DFT results

When Rb2KEuI6 in C2/m is calculated with r2SCAN+rVV10, the Eu–I nearest-neighbor distance is 3.09 Å, the K–I nearest-neighbor distance is 3.40 Å and the Rb–I nearest-neighbor distance is 3.65 Å.

When VNi6Zn in P4/mmm is calculated with r2SCAN, the minimum Ni–Ni interatomic distance is 2.46 Å, the V–Ni nearest-neighbor distance is 2.46 Å and the Ni–Zn nearest-neighbor distance is 2.50 Å.

We ran r2SCAN on Pb3Zn3(TeO6)(PO4)2 in P321 and found that its P–O nearest-neighbor distance is 1.52 Å, its Zn–O nearest-neighbor distance is 1.92 Å, its Te–O nearest-neighbor distance is 1.93 Å and its Pb–O nearest-neighbor distance is 2.36 Å.

We ran r2SCAN on Ca5C2Se in Cm and found that its minimum C–C interatomic distance is 1.27 Å, its Ca–C nearest-neighbor distance is 2.47 Å, its Ca–Se nearest-neighbor distance is 2.86 Å and its minimum Ca–Ca interatomic distance is 3.64 Å.

We ran r2SCAN+U on Sr3YFe2O8 in Cm and found that its Fe–O nearest-neighbor distance is 1.86 Å, its Y–O nearest-neighbor distance is 2.16 Å and its Sr–O nearest-neighbor distance is 2.39 Å.

When phenacite-type LiZnAsO4 is calculated with r2SCAN, the As–O nearest-neighbor distance is 1.69 Å, the Li–O nearest-neighbor distance is 1.92 Å and the Zn–O nearest-neighbor distance is 1.93 Å.

We ran r2SCAN+rVV10 on Ba2Ca2As2O in I4/mmm and found that its Ca–O nearest-neighbor distance is 2.35 Å, its Ba–O nearest-neighbor distance is 2.86 Å and its Ca–As nearest-neighbor distance is 3.16 Å.

When LaZrRh in P4/nmm is calculated with r2SCAN, the Zr–Rh nearest-neighbor distance is 2.69 Å and the La–Rh nearest-neighbor distance is 2.81 Å.